Computed values

NdOCl (space group P4/nmm, tetragonal); PET-OMat-S (machine-learned potential); unit cell volume (Z = 2): 113.2 Å³
CaB2C2 (space group I4/mcm, tetragonal); r2SCAN meta-GGA; volume of the unit cell: 211.2 Å³; number of atoms in the cell: 20
NbCd2 (space group P6/mmm, hexagonal); AM05+SOC; unit cell volume: 56.93 Å³; number of atoms in the cell: 3
Pb2ZrTiO6 (space group P4/mmm, tetragonal); DFT (PBEsol); cell volume (10 atoms): 131.2 Å³; volume per atom: 13.12 Å³
LaIrGa2 (space group P2_1/m, monoclinic); r2SCAN meta-GGA; volume of the conventional unit cell (8 atoms): 162.3 Å³; volume per atom: 20.29 Å³
K4HClBr2 (space group P2/m, monoclinic); SOGGA; conventional cell volume (8 atoms): 249.1 Å³; volume per atom: 31.14 Å³
Pt3Se2Te4 (space group Cm, monoclinic); PBE+D3(BJ); conventional cell volume (18 atoms): 409.5 Å³; volume per atom: 22.75 Å³
La2Co14B (space group P4_2/mnm, tetragonal); r2SCAN meta-GGA; volume of the conventional unit cell (Z = 4): 888.1 Å³
γ-CuBr (space group F-43m); r2SCAN+rVV10; volume of the conventional unit cell: 177.3 Å³; number of formula units Z: 4
YLuCl5F (space group I4mm); r2SCAN meta-GGA; cell volume (Z = 2): 515.1 Å³; volume per atom: 32.19 Å³
Li3BiS3 (space group P2_1/m, monoclinic); r2SCAN+rVV10; unit cell volume (14 atoms): 276.6 Å³; volume per atom: 19.76 Å³
Ge2TeI2 (space group R-3m); r2SCAN+rVV10; volume of the conventional unit cell (hexagonal axes, Z = 3): 478.4 Å³
Ru2WO6 (space group Pna2_1, orthorhombic); r2SCAN+U; unit cell volume (Z = 4): 377.3 Å³
PrCdGa (space group P-62m, hexagonal); r2SCAN meta-GGA; unit-cell volume: 216.8 Å³; number of atoms in the cell: 9
Li14Mn2Se9 (space group P-3, trigonal); r2SCAN meta-GGA; unit cell volume (Z = 1): 491.2 Å³
CrCo2Ga (space group I4/mmm, tetragonal); SevenNet-0 (machine-learned potential); volume of the conventional unit cell: 94.06 Å³; number of formula units Z: 2
Ti4GaC2S (space group P-6m2); r2SCAN+rVV10; cell volume: 103.7 Å³; number of formula units Z: 1; volume per atom: 12.97 Å³
h-WO3 (space group P6/mmm, hexagonal); r2SCAN meta-GGA; unit cell volume (12 atoms): 179.2 Å³; volume per atom: 14.93 Å³
Li2RbPS4 (space group I-42m, tetragonal); PET-OMat-S (machine-learned potential); volume of the conventional unit cell: 367.3 Å³; number of atoms in the cell: 16; volume per atom: 22.96 Å³
V2FeOs (space group Fm-3m); r2SCAN meta-GGA; cell volume V (16 atoms): 207.4 Å³
CsCuF6 (space group R-3m, rhombohedral); r2SCAN meta-GGA; unit cell volume (hexagonal axes): 405.6 Å³; number of formula units Z: 3; volume per atom: 16.90 Å³
Cd4P2I3 (space group Pbca, orthorhombic); SCAN; volume of the conventional unit cell: 2099 Å³; number of atoms in the cell: 72
Sc4B2N3 (space group P-3m1, trigonal); r2SCAN meta-GGA; conventional cell volume (Z = 1): 98.46 Å³; volume per atom: 10.94 Å³
WMoCuAl5 (space group P4/mmm, tetragonal); SevenNet-l3i5 (machine-learned potential); volume of the conventional unit cell (8 atoms): 117.7 Å³